## Li2PbNpS4 (P2/m)
DFT (r2SCAN) results
modulus of the Np atomic spin moment with SO coupling: 2.79 μB

## CaAg(CO3)2 (C2/c)
DFT (r2SCAN) results
Weiss constant θ: -161 K

## SrNiF6 (R-3, No. 148)
evGW0@r²SCAN results
calculated electronic band gap: 6.38 eV

## SrPdCu4 (F-43m, No. 216)
DFT (r2SCAN) results
real part of the dielectric function at 633 nm: -8.8
imaginary relative permittivity (2nk) at 633 nm: 13